Computed values

[DFT-r2SCAN] MoGaAl4 (P6322): distance to the convex hull = 31 meV per atom, crystal binding energy relative to isolated atoms = 4.03 eV atom⁻¹, density of states at the Fermi level = 0.15 per eV per atom, Sommerfeld parameter γ from the bare DOS at EF = 2.10 mJ/(mol K²), crystallographic density Dx = 5.00 g/cc
[DFT-r2SCAN] Nb2Ru3Zn (Cmmm, no. 65): distance to the convex hull = 3 meV per atom, crystal binding energy relative to isolated atoms = 5.89 eV atom⁻¹, density of states at the Fermi level = 0.23 per eV per atom, Sommerfeld parameter γ from the bare DOS at EF = 3.30 mJ/(mol K²), crystallographic density Dx = 10.25 g/cc
[DFT-r2SCAN] Hf6Ni7Al16 (Fm-3m, no. 225): distance to the convex hull = 0.0 meV per atom, crystal binding energy relative to isolated atoms = 5.07 eV atom⁻¹, density of states at the Fermi level = 0.35 per eV per atom, Sommerfeld parameter γ from the bare DOS at EF = 23.8 mJ/(mol K²), crystallographic density Dx = 7.45 g/cc, formation enthalpy with spin-orbit coupling = -0.652 eV atom⁻¹
[DFT-r2SCAN] Y3TaN4 (Cmmm, no. 65): distance to the convex hull = 67 meV per atom, crystal binding energy relative to isolated atoms = 6.68 eV atom⁻¹, density of states at the Fermi level = 0.21 per eV per atom, Sommerfeld parameter γ from the bare DOS at EF = 4.00 mJ/(mol K²), crystallographic density Dx = 7.90 g/cc, formation enthalpy with spin-orbit coupling = -1.740 eV atom⁻¹
[DFT-r2SCAN] NiZn2Ga (P63/mmc, no. 194): distance to the convex hull = 37 meV per atom, crystal binding energy relative to isolated atoms = 2.84 eV atom⁻¹, density of states at the Fermi level = 0.24 per eV per atom, Sommerfeld parameter γ from the bare DOS at EF = 2.20 mJ/(mol K²), crystallographic density Dx = 7.85 g/cc
[r²SCAN+rVV10] ordered PdSe1.5S0.5 (C2/m, no. 12): distance to the convex hull = 29 meV per atom, crystal binding energy relative to isolated atoms = 3.64 eV atom⁻¹, density of states at the Fermi level = 0.38 per eV per atom, Sommerfeld parameter γ from the bare DOS at EF = 2.67 mJ/(mol K²), crystallographic density Dx = 6.92 g/cc
[DFT-r2SCAN] UIr3 (Pm-3m, no. 221): distance to the convex hull = 0.0 meV per atom, crystal binding energy relative to isolated atoms = 7.38 eV atom⁻¹, density of states at the Fermi level = 0.97 per eV per atom, Sommerfeld parameter γ from the bare DOS at EF = 9.12 mJ/(mol K²), crystallographic density Dx = 20.68 g/cc, formation enthalpy with spin-orbit coupling = -0.732 eV atom⁻¹ [experiment: Sommerfeld coefficient 19.52 mJ/(mol K²) (AuCu3 type, polycrystal, low-temperature specific heat)]
[DFT-r2SCAN] Au8ZnIn2 (Immm, no. 71): distance to the convex hull = 16 meV per atom, crystal binding energy relative to isolated atoms = 3.20 eV atom⁻¹, density of states at the Fermi level = 0.28 per eV per atom, Sommerfeld parameter γ from the bare DOS at EF = 7.4 mJ/(mol K²), crystallographic density Dx = 15.01 g/cc, formation enthalpy with spin-orbit coupling = -0.143 eV atom⁻¹
[DFT-r2SCAN] C40 niobium disilicide (NbSi2) (P6422, no. 181): distance to the convex hull = 0.0 meV per atom, crystal binding energy relative to isolated atoms = 5.79 eV atom⁻¹, density of states at the Fermi level = 0.34 per eV per atom, Sommerfeld parameter γ from the bare DOS at EF = 2.40 mJ/(mol K²), crystallographic density Dx = 5.67 g/cc [experiment: Sommerfeld coefficient 3.45 mJ/(mol K²) (low-temperature specific heat), density 5.69 g/cm³ (hexagonal, from X-rays)]
[DFT-r2SCAN] Sr2ZrIr4Ge3 (P-4m2): distance to the convex hull = 37 meV per atom, crystal binding energy relative to isolated atoms = 5.67 eV atom⁻¹, density of states at the Fermi level = 0.48 per eV per atom, Sommerfeld parameter γ from the bare DOS at EF = 11.4 mJ/(mol K²), crystallographic density Dx = 10.62 g/cc, formation enthalpy with spin-orbit coupling = -0.712 eV atom⁻¹
[DFT-r2SCAN] SrSn5 (Immm, no. 71): distance to the convex hull = 70 meV per atom, crystal binding energy relative to isolated atoms = 3.25 eV atom⁻¹, density of states at the Fermi level = 0.40 per eV per atom, Sommerfeld parameter γ from the bare DOS at EF = 5.64 mJ/(mol K²), crystallographic density Dx = 6.37 g/cc, formation enthalpy with spin-orbit coupling = -0.233 eV atom⁻¹
[DFT-r2SCAN] Y3Pd7P4 (C2/m, no. 12): distance to the convex hull = 13 meV per atom, crystal binding energy relative to isolated atoms = 4.97 eV atom⁻¹, density of states at the Fermi level = 0.56 per eV per atom, Sommerfeld parameter γ from the bare DOS at EF = 18.5 mJ/(mol K²), crystallographic density Dx = 8.10 g/cc
[DFT-r2SCAN] La2Pd4Ga3Sb (P-4m2): distance to the convex hull = 83 meV per atom, crystal binding energy relative to isolated atoms = 4.41 eV atom⁻¹, density of states at the Fermi level = 0.59 per eV per atom, Sommerfeld parameter γ from the bare DOS at EF = 13.9 mJ/(mol K²), crystallographic density Dx = 8.40 g/cc, formation enthalpy with spin-orbit coupling = -0.877 eV atom⁻¹
[DFT-r2SCAN] Ca3PdAl3Ge2 (P-62m, no. 189): distance to the convex hull = 1 meV per atom, crystal binding energy relative to isolated atoms = 3.91 eV atom⁻¹, density of states at the Fermi level = 0.33 per eV per atom, Sommerfeld parameter γ from the bare DOS at EF = 6.93 mJ/(mol K²), crystallographic density Dx = 4.10 g/cc
[DFT-r2SCAN] AuAs2Te (P2/m): distance to the convex hull = 127 meV per atom, crystal binding energy relative to isolated atoms = 2.79 eV atom⁻¹, density of states at the Fermi level = 0.40 per eV per atom, Sommerfeld parameter γ from the bare DOS at EF = 3.72 mJ/(mol K²), crystallographic density Dx = 8.71 g/cc, formation enthalpy with spin-orbit coupling = 0.070 eV atom⁻¹
[DFT-r2SCAN] Zr3Ni2Si4 (C2/m, no. 12): distance to the convex hull = 27 meV per atom, crystal binding energy relative to isolated atoms = 5.88 eV atom⁻¹, density of states at the Fermi level = 0.36 per eV per atom, Sommerfeld parameter γ from the bare DOS at EF = 7.65 mJ/(mol K²), crystallographic density Dx = 6.06 g/cc
[DFT-r2SCAN] V10Mn (C2/m, no. 12): distance to the convex hull = 9 meV per atom, crystal binding energy relative to isolated atoms = 4.57 eV atom⁻¹, density of states at the Fermi level = 1.27 per eV per atom, Sommerfeld parameter γ from the bare DOS at EF = 33.0 mJ/(mol K²), crystallographic density Dx = 6.46 g/cc
[r²SCAN+rVV10] Y8GaGe3Se4 (R-3m, no. 166): distance to the convex hull = 62 meV per atom, crystal binding energy relative to isolated atoms = 5.36 eV atom⁻¹, density of states at the Fermi level = 0.45 per eV per atom, Sommerfeld parameter γ from the bare DOS at EF = 17.1 mJ/(mol K²), crystallographic density Dx = 5.52 g/cc
[r²SCAN+rVV10] Pd3CrTe8 (C2/m, no. 12): distance to the convex hull = 12 meV per atom, crystal binding energy relative to isolated atoms = 3.44 eV atom⁻¹, density of states at the Fermi level = 0.32 per eV per atom, Sommerfeld parameter γ from the bare DOS at EF = 9.0 mJ/(mol K²), crystallographic density Dx = 7.71 g/cc, formation enthalpy with spin-orbit coupling = -0.344 eV atom⁻¹
[r²SCAN+rVV10] neptunium diantimonide (NpSb2) (Cmce, no. 64): distance to the convex hull = 0.0 meV per atom, crystal binding energy relative to isolated atoms = 4.20 eV atom⁻¹, density of states at the Fermi level = 0.28 per eV per atom, Sommerfeld parameter γ from the bare DOS at EF = 1.98 mJ/(mol K²), crystallographic density Dx = 9.42 g/cc, formation enthalpy with spin-orbit coupling = -0.651 eV atom⁻¹
[DFT-r2SCAN] CaAg2IrF8 (P2/m, no. 10): distance to the convex hull = 54 meV per atom, crystal binding energy relative to isolated atoms = 3.95 eV atom⁻¹, density of states at the Fermi level = 0.31 per eV per atom, Sommerfeld parameter γ from the bare DOS at EF = 8.9 mJ/(mol K²), crystallographic density Dx = 5.96 g/cc, formation enthalpy with spin-orbit coupling = -2.139 eV atom⁻¹
[DFT-r2SCAN] Zr6CoPd (I4/mmm, no. 139): distance to the convex hull = 50 meV per atom, crystal binding energy relative to isolated atoms = 5.58 eV atom⁻¹, density of states at the Fermi level = 0.83 per eV per atom, Sommerfeld parameter γ from the bare DOS at EF = 15.60 mJ/(mol K²), crystallographic density Dx = 7.26 g/cc
[DFT-r2SCAN] VZn2 (Cmcm): distance to the convex hull = 43 meV per atom, crystal binding energy relative to isolated atoms = 2.61 eV atom⁻¹, density of states at the Fermi level = 0.36 per eV per atom, Sommerfeld parameter γ from the bare DOS at EF = 2.52 mJ/(mol K²), crystallographic density Dx = 7.22 g/cc
[r²SCAN+U] Sr2FeGeO6 (Fm-3m, no. 225): distance to the convex hull = 67 meV per atom, density of states at the Fermi level = 0.34 per eV per atom, Sommerfeld parameter γ from the bare DOS at EF = 8.1 mJ/(mol K²), crystallographic density Dx = 5.86 g/cc